Cu2 Sr2 Zn3 [C2/m] by r2SCAN meta-GGA => conventional cell volume (14 atoms) 293.9 Å³
K2 O2 Zn1 [I4/mmm] by DFT-LDA => unit cell volume 183.7 Å³, number of atoms in the cell 10
Al1 Ni1 Ru2 [P4/mmm] by DFT-LDA => unit cell volume 48.93 Å³, number of atoms in the cell 4
Ge1 Si4 Sn3 [P2] by r2SCAN meta-GGA => cell volume 204.2 Å³, number of formula units Z 1, volume per atom 25.53 Å³
rock-salt SrO [Fm-3m] by rev-vdW-DF2 => volume of the unit cell 137.8 Å³, number of atoms in the cell 8
Co [Fm-3m] by GGA-PBEsol => cell volume V (4 atoms) 41.60 Å³
Ir5Cu [P4/mmm] by r2SCAN meta-GGA => volume of the unit cell (6 atoms) 83.43 Å³
CsCu2Cl3 [Cmcm] by PET-OMat-S+D3(BJ) (machine-learned potential) => cell volume V 606.0 Å³, number of atoms in the cell 24
Ag1 F6 Ti1 [P-1] by r2SCAN+U+rVV10 => unit cell volume 105.4 Å³, number of atoms in the cell 8, volume per atom 13.18 Å³
Sb6 Se1 Te5 [P3m1] by PBE+D3(BJ) => unit-cell volume 364.2 Å³, number of atoms in the cell 12
Au1 Nb8 [I4/mmm] by HSE06 hybrid DFT => conventional cell volume (Z = 2) 319.5 Å³, volume per atom 17.75 Å³
Cd1 O4 Sn1 Zn1 [Pmma] by r2SCAN meta-GGA => volume of the unit cell (14 atoms) 180.9 Å³
C3H3N7S3 [P-1] by HSE06+D3 => cell volume 456.5 Å³, number of formula units Z 2, volume per atom 14.27 Å³
TlSrHoCl6 [P-31c] by r2SCAN+rVV10 => volume of the conventional unit cell (18 atoms) 580.3 Å³
Ga1 N3 Sc1 Y1 [C2/m] by r2SCAN meta-GGA => volume of the conventional unit cell 289.4 Å³, number of atoms in the cell 24
Cr1 O6 S1 [P4/mmm] by GGA-PBEsol (remark: doubtful) => unit cell volume 84.05 Å³, number of formula units Z 1
Cd2 S3 Se1 Sn2 [P4/mmm] by GGA-PBEsol => unit cell volume 178.3 Å³, number of formula units Z 1
Ag2 Cu1 Rb1 Se1 Te1 [Cm] by HSE06 hybrid DFT => unit cell volume (12 atoms) 411.7 Å³, volume per atom 34.31 Å³
Mn1 Rb1 Sb2 [P4/nmm] by r2SCAN meta-GGA => volume of the conventional unit cell 264.6 Å³, number of atoms in the cell 8, volume per atom 33.07 Å³
Gd2Fe2I [P63/mmc] by r2SCAN meta-GGA => unit-cell volume 246.3 Å³, number of formula units Z 2
Ag1 Cu1 Ga2 Sc4 [R-3m] by r2SCAN meta-GGA => unit cell volume (hexagonal axes) 447.4 Å³, number of atoms in the cell 24
As2 Fe4 Si1 [I4/mcm] by r2SCAN meta-GGA => unit-cell volume 374.4 Å³, number of formula units Z 4
Cl6 Pd1 Tl2 [Fm-3m] by r2SCAN meta-GGA => volume of the unit cell (Z = 4) 945.6 Å³
ilmenite-type MnSnO3 [R-3] by r2SCAN+U => cell volume V (hexagonal axes) 363.0 Å³, number of formula units Z 6